Simulation summary

Calculations on TaAu3Zn2 in P4/mmm, tetragonal with v2-sregTM yield a computed bandgap energy of 0.00 eV.
Calculations on CaZrGe2O7 in C2, monoclinic with GW (G₀W₀@r2SCAN) yield a computed bandgap energy of 6.83 eV.
With HSE, we obtain for Rh2SeSCl2 in Cm, monoclinic a computed bandgap energy of 1.99 eV.
Calculations on Rb2NaInH6 in Fm-3m with HSE yield a computed bandgap energy of 2.19 eV.
With HSE, we obtain for Au3AlRh2S6 in C2/m, monoclinic a computed bandgap energy of 1.96 eV.
Calculations on the (100) surface of HfMoO4 in Cmmm, orthorhombic (d_slab = 6.7 Å) with r²SCAN yield a computed bandgap energy of 0.00 eV.
Calculations on Y2ZrO5 in Cmcm, orthorhombic with r²SCAN yield a computed bandgap energy of 4.80 eV.
With PBEsol+DMFT, we obtain for Ni7Sn in P-6m2, hexagonal (-2.4% equibiaxial strain in (0001)) a computed bandgap energy of 0.00 eV.
With HSE, we obtain for PbCdUO6 in P312 a computed bandgap energy of 2.76 eV.
Calculations on Ca2ZrSnP4 in P2/m, monoclinic with GAM yield a computed bandgap energy of 0.00 eV.
With HISS, we obtain for aluminum ([001]–[110] shear strain: +3.38%) a computed bandgap energy of 0.00 eV. Measurements on unstrained Al (Fm-3m) find a band gap of 0 eV (a metal, no gap).
With HSE06+D3(BJ), we obtain for Cd3Hg5O8 in P1, triclinic (pressurized to 8 GPa) a computed bandgap energy of 1.53 eV.
Calculations on a random mixed crystal of Al1.25Sc0.75O3 in R-3c, rhombohedral with HSE yield a computed bandgap energy of 6.32 eV.
Calculations on ZnNiP in I4/mmm with PBEsol+DMFT yield a computed bandgap energy of 0.00 eV.
With HSE, we obtain for Li4Y3UTe8 in R-3m a computed bandgap energy of 1.10 eV.
With HSE, we obtain for the (11-20) surface of Hf2AsP in P63/mmc, hexagonal (d_slab = 3.7 Å) a computed bandgap energy of 0.00 eV.